First-principles data

compound	space group	functional	long-wavelength birefringence in the independent-particle approximation	n(0) (IPA)
NaSbSe2	C2/c	r2SCAN+rVV10 with independent particles and HSE06's gap, at long wavelengths	0.406	3.21
Br₂Cl₂Te	No. 15	r2SCAN+rVV10 with independent particles and HSE06's gap, at long wavelengths	0.117	2.20